r²SCAN predicts that Na3Sc(BO3)2 (#14) (at a temperature of 300 K) has a median speed (heat carriers along the worst direction) of 1.4 km/s.

r²SCAN gives AgMgIrF6 (#163) (at a temperature of 300 K) a median speed (heat carriers along the worst direction) of 1.3 km/s and a median lifetime (heat carriers along the worst direction) of 7.1 ps.